{"formula": "ordered Hg0.5Cd0.5Te", "sg": "P-4m2", "xc": "DFT (PBEsol)", "volume of the conventional unit cell [Å³]": 137.7, "number of atoms in the cell": 4}
{"formula": "TaWGe2Si2", "sg": "P4/mmm", "xc": "SevenNet-l3i5 (machine-learned potential)", "unit cell volume (6 atoms) [Å³]": 89.98}
{"formula": "In3GaPAs3", "sg": "Pmm2", "xc": "DFT (PBEsol)", "volume of the conventional unit cell [Å³]": 208.9, "number of formula units Z": 1, "volume per atom [Å³]": 26.12}
{"formula": "MnFeV4O12", "sg": "C2", "xc": "r2SCAN+U", "conventional cell volume (36 atoms) [Å³]": 497.9}
{"formula": "In2GaAsSb2", "sg": "I-4m2", "xc": "MACE-MPA-0 (machine-learned potential)", "conventional cell volume (12 atoms) [Å³]": 382.5, "volume per atom [Å³]": 31.87}
{"formula": "SrCaZr10Bi2N5", "sg": "P-4m2", "xc": "DFT (r2SCAN)", "unit cell volume [Å³]": 741.0, "number of formula units Z": 2}
{"formula": "PbZnSe2", "sg": "Cm", "xc": "DFT (PBEsol)", "cell volume [Å³]": 447.9, "number of atoms in the cell": 16}
{"formula": "SrGaN", "sg": "P4/nmm", "xc": "rev-vdW-DF2", "unit-cell volume [Å³]": 112.2, "number of formula units Z": 2}
{"formula": "CdGa4Bi4S", "sg": "R3m", "xc": "DFT (PBEsol)", "unit-cell volume (hexagonal axes, Z = 3) [Å³]": 909.5}
{"formula": "Ca4S3Se", "sg": "Pm-3m", "xc": "DFT (PBEsol)", "unit-cell volume [Å³]": 184.7, "number of formula units Z": 1}
{"formula": "Zn2Co3IrS8", "sg": "P-43m", "xc": "DFT (r2SCAN)", "unit cell volume [Å³]": 910.6, "number of formula units Z": 4}
{"formula": "TaCu", "sg": "R-3m", "xc": "DFT (PBEsol)", "unit-cell volume (hexagonal axes, 6 atoms) [Å³]": 90.48}
{"formula": "ordered Hg0.4Cd0.6S", "sg": "R3m", "xc": "DFT (r2SCAN)", "conventional cell volume (hexagonal axes) [Å³]": 769.5, "number of atoms in the cell": 30}
{"formula": "ordered NiSi0.25Ge0.75", "sg": "Pm", "xc": "PET-OMat-S (machine-learned potential)", "unit-cell volume (8 atoms) [Å³]": 106.1}
{"formula": "Rh2Pd3Pt3", "sg": "C222", "xc": "DFT (PBEsol)", "unit cell volume (16 atoms) [Å³]": 230.7}
{"formula": "YAgTiS4", "sg": "Imma", "xc": "SCAN", "unit cell volume (Z = 4) [Å³]": 614.2, "volume per atom [Å³]": 21.94}
{"formula": "YRuSi", "sg": "P-6m2", "xc": "DFT-LDA", "remark": "doubtful: it relaxed to a cell whose proportions differ from the given one's by over 8%", "volume of the conventional unit cell [Å³]": 55.04, "number of formula units Z": 1}
{"formula": "Tb2RuAl3", "sg": "R-3m", "xc": "DFT (PBE)", "unit cell volume (hexagonal axes, 18 atoms) [Å³]": 348.7, "volume per atom [Å³]": 19.37}
{"formula": "MgCd3Cu6Si2", "sg": "P3m1", "xc": "DFT (r2SCAN)", "unit cell volume [Å³]": 173.0, "number of formula units Z": 1, "volume per atom [Å³]": 14.42}
{"formula": "Sc3RhC4", "sg": "Immm", "xc": "r2SCAN+rVV10", "unit cell volume (16 atoms) [Å³]": 184.0, "volume per atom [Å³]": 11.50}
{"formula": "Li2MgS2", "sg": "P-3m1", "xc": "hybrid DFT (HSE06)", "conventional cell volume (5 atoms) [Å³]": 79.85}
{"formula": "Bi4As2Te3", "sg": "P-3m1", "xc": "r2SCAN+rVV10", "cell volume (9 atoms) [Å³]": 280.4}
{"formula": "Ti2NbBi", "sg": "P4/mmm", "xc": "DFT (r2SCAN)", "unit cell volume (Z = 1) [Å³]": 75.76, "volume per atom [Å³]": 18.94}
{"formula": "Cd3ZnS3Te", "sg": "Pm", "xc": "DFT (r2SCAN)", "unit cell volume (8 atoms) [Å³]": 208.7}